r2SCAN run on CaMg2Zn [Cmcm] finished: energy above the convex hull = 0.0 meV/atom, cohesive energy = 1.92 eV/atom, DOS(EF) = 0.51 per eV per atom, Sommerfeld constant without mass enhancement = 4.84 mJ/(mol K²), density = 2.65 g/cm³
r2SCAN run on Y8C3OSe3 [R-3m] finished: energy above the convex hull = 50 meV/atom, cohesive energy = 5.93 eV/atom, DOS(EF) = 0.33 per eV per atom, Sommerfeld constant without mass enhancement = 11.7 mJ/(mol K²), density = 5.38 g/cm³
r2SCAN run on Mn4Co8Ge3Si [R-3m] finished: energy above the convex hull = 1 meV/atom, cohesive energy = 4.51 eV/atom, DOS(EF) = 0.30 per eV per atom, Sommerfeld constant without mass enhancement = 11.2 mJ/(mol K²), density = 8.58 g/cm³
r2SCAN run on Sr2Zn2Ge [C2/m] finished: energy above the convex hull = 57 meV/atom, cohesive energy = 2.52 eV/atom, DOS(EF) = 0.37 per eV per atom, Sommerfeld constant without mass enhancement = 4.35 mJ/(mol K²), density = 4.64 g/cm³
r2SCAN run on Ni3RhGe4 [Pm] finished: energy above the convex hull = 0.0 meV/atom, cohesive energy = 4.70 eV/atom, DOS(EF) = 0.27 per eV per atom, Sommerfeld constant without mass enhancement = 5.20 mJ/(mol K²), density = 8.57 g/cm³
r2SCAN run on Ba2LaAg2TaO8 [P4/mmm] finished: energy above the convex hull = 32 meV/atom, cohesive energy = 5.62 eV/atom, DOS(EF) = 0.11 per eV per atom, Sommerfeld constant without mass enhancement = 3.5 mJ/(mol K²), density = 7.54 g/cm³, formation energy E_f calculated with spin–orbit coupling (SOC) = -2.450 eV/atom
r2SCAN run on Hf2Zr2O [P4/mmm] finished: energy above the convex hull = 55 meV/atom, cohesive energy = 6.55 eV/atom, DOS(EF) = 0.67 per eV per atom, Sommerfeld constant without mass enhancement = 7.85 mJ/(mol K²), density = 9.98 g/cm³, formation energy E_f calculated with spin–orbit coupling (SOC) = -1.161 eV/atom
r2SCAN run on MgCo6Ga5 [Immm] finished: energy above the convex hull = 21 meV/atom, cohesive energy = 3.84 eV/atom, DOS(EF) = 0.24 per eV per atom, Sommerfeld constant without mass enhancement = 7.0 mJ/(mol K²), density = 8.43 g/cm³